Computed values

| Formula | Space group | Method | Remark | Result |
|---|---|---|---|---|
| Cs2AuF | Cmcm | r2SCAN+rVV10 | - | conventional cell volume (32 atoms) 1046 Å³ |
| Ga4S2Se3Te | Pm, No. 6 | rev-vdW-DF2 | - | cell volume V 231.4 Å³; number of formula units Z 1; volume per atom 23.14 Å³ |
| monoclinic HfMo2O8 | C2/c, No. 15 | HSE06 hybrid DFT | - | volume of the unit cell (44 atoms) 572.2 Å³; volume per atom 13.00 Å³ |
| Nb3C | Cmcm | GGA-PBEsol | - | cell volume V 225.7 Å³; number of formula units Z 4; volume per atom 14.11 Å³ |
| ZrTaF6 | Fm-3m, No. 225 | GGA-PBE | - | conventional cell volume (Z = 4) 583.3 Å³ |
| Mn3Co4Si | I4/mmm, No. 139 | r2SCAN+rVV10 | - | unit cell volume 177.3 Å³; number of formula units Z 2 |
| TiAg3 | Pm-3m, No. 221 | DFT-LDA | - | volume of the conventional unit cell (4 atoms) 65.41 Å³; volume per atom 16.35 Å³ |
| HfTi3N2 | P4mm, No. 99 | r2SCAN meta-GGA | - | cell volume V 78.15 Å³; number of formula units Z 1; volume per atom 13.02 Å³ |
| NiCu3 | Pmmm, No. 47 | EAM (force field) | - | volume of the unit cell (Z = 1) 46.44 Å³; volume per atom 11.61 Å³ |
| Ga4SiO8 | C2/m, No. 12 | HSE06 hybrid DFT | - | unit-cell volume (26 atoms) 272.0 Å³ |
| In2O(PO4) | P-1, No. 2 | r2SCAN+rVV10 | - | unit cell volume 197.6 Å³; number of atoms in the cell 16; volume per atom 12.35 Å³ |
| RbPbTlBr6 | P312 | r2SCAN+rVV10 | - | unit cell volume 345.9 Å³; number of formula units Z 1 |
| K4Cd2PbSn | Amm2 | GGA-PBEsol | - | volume of the unit cell 591.0 Å³; number of atoms in the cell 16 |
| TiGe | F-43m | AM05 | - | conventional cell volume (8 atoms) 192.8 Å³; volume per atom 24.10 Å³ |
| NdTiO3 | Pnma, No. 62 | r2SCAN+U | - | unit-cell volume (20 atoms) 246.8 Å³ |
| MgCdSe2 | I41/amd | PET-OMAD-S (machine-learned potential) | - | conventional cell volume 342.6 Å³; number of formula units Z 4 |
| Ga4AlSb5 | I-4m2, No. 119 | DFT-LDA | - | unit cell volume 558.3 Å³; number of formula units Z 2; volume per atom 27.91 Å³ |
| Pd9In | Cmmm | GGA-PBE | - | unit cell volume 315.0 Å³; number of formula units Z 2; volume per atom 15.75 Å³ |
| CsRbPb2I6 | Pmn2_1, No. 31 | GGA-PBEsol | - | volume of the conventional unit cell 856.2 Å³; number of formula units Z 2 |
| ScS2 | P2, No. 3 | r2SCAN+rVV10 | - | volume of the unit cell 263.4 Å³; number of atoms in the cell 12 |
| Li4MgSeO6 | C2, No. 5 | r2SCAN meta-GGA | - | unit-cell volume (24 atoms) 206.9 Å³ |
| rhombohedral LaOF | - | PET-OMat-S+D3(BJ) (machine-learned potential) | - | cell volume (hexagonal axes, 18 atoms) 285.0 Å³ |
| AgPt2ScO4 | Immm | GGA-PBE | doubtful: it relaxed to a cell whose proportions differ from the given one's by over 8% | unit-cell volume (16 atoms) 201.5 Å³ |
| Pd3Zn | Pm-3m | WC | - | unit cell volume (Z = 1) 57.22 Å³ |
| Cu3MoO3 | P4mm | r2SCAN meta-GGA | - | cell volume 902.3 Å³; number of atoms in the cell 70 |
| Ta8MnMo | P-1, No. 2 | MACE-MPA-0 (machine-learned potential) | - | conventional cell volume 171.6 Å³; number of formula units Z 1 |
| TiRe2 | I4/mmm, No. 139 | r2SCAN meta-GGA | - | cell volume (Z = 2) 89.34 Å³; volume per atom 14.89 Å³ |
| CoCu47Sn16 | Cm, No. 8 | r2SCAN meta-GGA | - | conventional cell volume (Z = 2) 1797 Å³ |
| ordered Al2Si1.5Ge0.5O7 | R-3m, No. 166 | MACE-MPA-0 (machine-learned potential) | - | unit cell volume (hexagonal axes, 66 atoms) 590.0 Å³ |
| Pt2Cu5Ga | Pbam, No. 55 | r2SCAN meta-GGA | - | volume of the conventional unit cell (16 atoms) 204.5 Å³; volume per atom 12.78 Å³ |
| Cd4ZnTe5 | I-4m2, No. 119 | revTPSS | - | unit-cell volume 672.0 Å³; number of formula units Z 2 |
| MoRu2Cu | P4/mmm | r2SCAN meta-GGA | - | volume of the unit cell (Z = 1) 54.32 Å³ |